YAl2Si2 (P-3m1, No. 164) was studied in r2SCAN, where its conventional cell volume (5 atoms) equals 99.90 Å³. Pd4Ni4Ge3Si5 (Pm, No. 6) was studied in MACE-MPA-0 (machine-learned potential), where its conventional cell volume equals 224.3 Å³ and its number of formula units Z equals 1. Within PBEsol, In2Ga2P3As (R3m, No. 160) is found to have a conventional cell volume (hexagonal axes) of 560.3 Å³ and a number of atoms in the cell of 24. Within r2SCAN, TaAsO (P21/c, No. 14) is found to have a conventional cell volume of 186.1 Å³ and a number of atoms in the cell of 12. Within r2SCAN, Ge9Sn2Si (Cm, No. 8) is found to have a conventional cell volume of 587.3 Å³ and a number of formula units Z of 2. Sn3Pb5O12 (P1, No. 1) was studied in PBEsol, where its conventional cell volume (20 atoms) equals 294.6 Å³. Within r2SCAN, In2B3N2Sb3 (Imm2, No. 44) is found to have a conventional cell volume (20 atoms) of 359.3 Å³. Within r2SCAN, Gd3Pt4Si4 (Immm, No. 71) is found to have a conventional cell volume of 414.7 Å³, a number of atoms in the cell of 22 and a volume per atom of 18.85 Å³.